According to r2SCAN+rVV10, NbRbBr3Cl3 [No. 160] has a nearest neighbours (Nb–Cl) of 2.37 Å, a nearest neighbours (Nb–Br) of 2.52 Å and a nearest neighbours (Rb–Cl) of 3.56 Å.